Calculations on BaLa3As3S (P2/m, monoclinic) with r2SCAN meta-GGA yield a volume of 30.6 Å³/atom.